C₁₃H₁₁BrN₂O (space group P1̄, #2) by r²SCAN+rVV10 → energy above hull 266 meV/atom, cohesive energy 5.05 eV/atom, density 1.75 g/cm³
Rh8Zn (space group I4/mmm) by r2SCAN → permittivity at 633 nm (ε1) -29, permittivity at 633 nm (ε2) 31
Ca2Pd2Al4SiGe (space group Amm2) by PET-MAD-S 1.6 (machine-learned potential) → energy of formation -0.7 eV per atom
LiMnP2S6 (space group C2) by r²SCAN+rVV10 → mean electron mass 3.80 electron masses
Rh₄ZnSi₂ (space group P4/mmm, #123) by r2SCAN → shear modulus 99.3 GPa, Young's modulus 260 GPa, Poisson ratio 0.31, density 9.37 g/cm³, hydrostatic bulk modulus 229 GPa, universal anisotropy index 0.26
Mo₃S₂SeTe₃ (space group Cm, #8), two-dimensional crystal, 1-layer-thick film by r²SCAN+rVV10 → cleavage energy 0.4 J/m²
SrAg2CuF6 (space group P21/c) by r²SCAN shifted to the HSE06 gap → refractive index at long wavelengths 1.58, electronic permittivity 2.51, refractive index at 589 nm 1.60, birefringence at long wavelengths 0.030, birefringence at 589 nm 0.034, Abbe number 52
BaSrCu4O4 (space group I-4m2) by r²SCAN+U → shear modulus 26 GPa, Young's modulus 70 GPa